DFT results

compound	space group	system	functional	remark	result
FeCo2	P-3m1	-	DFT-r2SCAN	-	energy above the hull (EAH) 22 meV/atom; E_coh per atom 4.83 eV per atom; density of states at the Fermi energy 0.82 per eV per atom; γ_bare 5.79 mJ/(mol K²); D_calc 8.55 g/cm^3
Co3Pd2	P4/mmm	fixed Co3Ni2 cell	PBEsol+DMFT	-	electronic specific heat coefficient 72.35 mJ/(mol K²)
Ge3Se4	C2/m	-	DFT-r2SCAN	-	energy above the hull (EAH) 133 meV/atom; E_coh per atom 3.25 eV per atom; density of states at the Fermi energy 0.33 per eV per atom; γ_bare 5.46 mJ/(mol K²); D_calc 5.50 g/cm^3
TiPd2Zn	I4/mmm	-	PBEsol+DMFT	-	electronic specific heat coefficient 5.240 mJ/(mol K²)
glassy Hf14.3Si11.2Al9.4O65.1	-	-	r2SCAN+rVV10	a learned potential made the glass	vibrational contribution to the entropy at 300 K 2.00 k_B per atom; ZPE 85.4 meV/atom
SrZn2InGe	I4mm	-	DFT-r2SCAN	-	energy above the hull (EAH) 32 meV/atom; E_coh per atom 2.59 eV per atom; density of states at the Fermi energy 0.22 per eV per atom; γ_bare 2.60 mJ/(mol K²); D_calc 6.11 g/cm^3
ScTiCo	P-62m	-	DFT-r2SCAN	-	energy above the hull (EAH) 107 meV/atom; E_coh per atom 4.64 eV per atom; density of states at the Fermi energy 1.14 per eV per atom; γ_bare 8.04 mJ/(mol K²); D_calc 5.13 g/cm^3
Sr2MnPt3As4	P-4m2	-	DFT-r2SCAN	-	energy above the hull (EAH) 82 meV/atom; E_coh per atom 4.41 eV per atom; density of states at the Fermi energy 0.28 per eV per atom; γ_bare 6.6 mJ/(mol K²); D_calc 9.19 g/cm^3; spin-orbit-corrected formation energy per atom -0.856 eV per atom
Cr3Rh4Ir	I4/mmm	-	DFT-r2SCAN	-	energy above the hull (EAH) 7 meV/atom; E_coh per atom 5.09 eV per atom; density of states at the Fermi energy 0.78 per eV per atom; γ_bare 14.72 mJ/(mol K²); D_calc 11.59 g/cm^3; spin-orbit-corrected formation energy per atom -0.171 eV per atom
LiVO3 (lithium metavanadate)	P2_1/c	-	r2SCAN+U, harmonic, at constant volume	-	C_V at 298 K (harmonic, r²SCAN+U) 91.0 J/(mol K)
Co2ZnSn	Fm-3m	+2.4% biaxial strain parallel to (110)	PBEsol+DMFT	-	electronic specific heat coefficient 14.252 mJ/(mol K²)
Sr4SiSe2	C2/m	-	PET-MAD, harmonic, on a structure that the potential relaxed and DFT didn't	-	edge ratio ν_high/ν_low of the lowest-lying vibrational band gap predicted by an ML potential (1 for a gapless spectrum) 1; zero-point energy from a machine-learned potential 22.0 meV/atom; vibrational entropy at 298 K from a machine-learning potential 290.5 J/(mol K)